DFT results

Task: estimate the DFT (r2SCAN) result for ScHf$_5$Rh$_6$ in Cmmm, orthorhombic.
Answer: unit cell volume 411.6 Å³ and number of atoms in the cell 24

Task: estimate the DFT (r2SCAN) result for Hf$_2$VRu in P4/mmm, tetragonal (remark: not the ground state).
Answer: unit cell volume 70.71 Å³ and number of formula units Z 1

Task: estimate the DFT (r2SCAN) result for La$_2$YGe$_2$ in C2/m, monoclinic.
Answer: unit cell volume (Z = 4) 567.8 Å³

Q: What does r2SCAN+SOC give for Ti2Rh4SiGe in Cmmm?
A: The unit cell volume (16 atoms) is 221.4 Å³ and the volume per atom is 13.84 Å³.

Task: estimate the hybrid DFT (HSE06) result for In$_5$SbP$_2$S$_3$ in Pmm2, orthorhombic.
Answer: unit cell volume (Z = 1) 313.7 Å³

Q: What does DFT (LDA) give for WTiGe2 in P-6m2?
A: The unit cell volume is 60.80 Å³, the number of atoms in the cell is 4 and the volume per atom is 15.20 Å³.

Task: estimate the DFT (PBE) result for LiSmAs in P4/nmm, tetragonal.
Answer: unit cell volume (6 atoms) 123.7 Å³ and volume per atom 20.62 Å³

Q: What does DFT (PBE) give for Ca$_2$ScTaO$_6$ in Pmm2, orthorhombic?
A: The unit cell volume is 135.4 Å³ and the number of formula units Z is 1.

Q: What does r2SCAN+rVV10 give for BaGa$_2$Ge$_2$O$_8$ in P2$_1$/c, monoclinic?
A: The unit cell volume is 803.4 Å³ and the number of formula units Z is 4.

Q: What does r2SCAN+rVV10 give for thallium indium disulfide-II?
A: The unit cell volume (hexagonal axes) is 285.6 Å³ and the number of atoms in the cell is 12.

Task: estimate the PET-OMat-S (machine-learned potential) result for W$_4$B$_3$ in C2/m, monoclinic.
Answer: unit cell volume (14 atoms) 163.3 Å³ and volume per atom 11.67 Å³

Task: estimate the SOGGA result for Ge6SSe3Te2 in Pmm2.
Answer: unit cell volume (12 atoms) 268.1 Å³ and volume per atom 22.34 Å³

Task: estimate the MACE-MPA-0 (machine-learned potential) result for carbon dioxide in P3$_1$21, trigonal.
Answer: unit cell volume (9 atoms) 66.44 Å³

Task: estimate the hybrid DFT (HSE06) result for Sb$_2$CrO$_2$Te$_3$ in I4/mmm, tetragonal.
Answer: unit cell volume 339.4 Å³, number of formula units Z 2 and volume per atom 21.21 Å³

Q: What does r2SCANh give for Mg$_8$Hg$_4$Zn$_3$BeS$_{16}$ in I-4m2, tetragonal?
A: The unit cell volume (64 atoms) is 1412 Å³ and the volume per atom is 22.07 Å³.

Q: What does optB88-vdW give for ordered Mg$_{0.5}$Hg$_{0.5}$I$_2$ in P-4m2, tetragonal?
A: The unit cell volume is 243.1 Å³ and the number of atoms in the cell is 6.